Crystal  Symmetry  System  Functional  Remark  Result
wurtzite ZnO  P63mc  Sn on Zn's site next to Sn on Zn's site  r2SCAN  Sn_Zn–Sn_Zn(+4) may not be converged  binding energy (energy cost of separating the pair) for (Sn(Zn)-Sn(Zn))^{+4} from Sn(Zn)^{+2} + Sn(Zn)^{+2} -1.45 eV
cubic InP  F-43m, no. 216  H interstitial defect adjacent to substitutional Zn on the In site  HSE06  -  binding energy (energy cost of separating the pair) for p-type limit, EF = Ev 0.87 eV; binding energy (energy cost of separating the pair) for EF = Ev + Eg/2 0.87 eV; binding energy (energy cost of separating the pair) for n-type limit, EF = Ec 0.82 eV; binding energy (energy cost of separating the pair) for neutral defects 2.22 eV
wurtzite GaN  -  substitutional Cd on the Ga site adjacent to substitutional Cd on the Ga site  HSE06  -  binding energy (energy cost of separating the pair) for (Cd(Ga)-Cd(Ga))^{+1} from Cd(Ga)^{0} + Cd(Ga)^{+1} 0.25 eV; binding energy (energy cost of separating the pair) for (Cd(Ga)-Cd(Ga))^{0} from Cd(Ga)^{0} + Cd(Ga)^{0} 0.21 eV; binding energy (energy cost of separating the pair) for (Cd(Ga)-Cd(Ga))^{-1} from Cd(Ga)^{-1} + Cd(Ga)^{0} 0.30 eV; binding energy (energy cost of separating the pair) for (Cd(Ga)-Cd(Ga))^{-2} from Cd(Ga)^{-1} + Cd(Ga)^{-1} -0.56 eV
4H-SiC  -  Si antisite on the C site adjacent to substitutional Ge on the Si site  r2SCAN  Ge_Si–Si_C(+1) can rearrange into a lower defect  binding energy (energy cost of separating the pair) for (Ge(Si)-Si(C))^{+1} from Ge(Si)^{0} + Si(C)^{+1} 0.12 eV
zircon-type ZrSiO4  -  substitutional N on the O site adjacent to substitutional La on the Zr site  r2SCAN  La_Zr–N_O(+3) may not be converged; the host may rearrange around La_Zr–N_O(+3); the host may rearrange around N_O(+4)  binding energy (energy cost of separating the pair) for (La(Zr)-N(O))^{+3} from La(Zr)^{-1} + N(O)^{+4} 1.28 eV
MgO  Fm-3m, no. 225  substitutional B on the Mg site adjacent to substitutional Al on the Mg site  r2SCAN  Al_Mg–B_Mg(-1) has rearranged away from the named sites; Al_Mg–B_Mg can rearrange into a lower defect; some electrons of B_Mg(-2) may be the host's own  binding energy (energy cost of separating the pair) for (Al(Mg)-B(Mg))^{-1} from Al(Mg)^{+1} + B(Mg)^{-2} 1.51 eV
baddeleyite (ZrO2)  -  substitutional Y on the Zr site adjacent to substitutional Sr on the Zr site  HSE06  the host may rearrange around Sr_Zr–Y_Zr(-1); the host may rearrange around Sr_Zr(0)  binding energy (energy cost of separating the pair) for (Sr(Zr)-Y(Zr))^{-1} from Sr(Zr)^{0} + Y(Zr)^{-1} 0.46 eV
wurtzite AlN  -  substitutional S on the N site adjacent to substitutional Mg on the Al site  HSE06  -  binding energy (energy cost of separating the pair) for (Mg(Al)-S(N))^{+1} from Mg(Al)^{0} + S(N)^{+1} 0.35 eV; binding energy (energy cost of separating the pair) for (Mg(Al)-S(N))^{0} from Mg(Al)^{-1} + S(N)^{+1} 0.74 eV